Crystal; Space group; Method; Theoretical G₀W₀ quasiparticle band gap [eV]
orthorhombic Al4Ge3Sb4SiO24; Cmm2, no. 35; G0W0 from r2SCAN; 4.96
HgGa2Te2; R-3m; G0W0 from r2SCAN; 1.16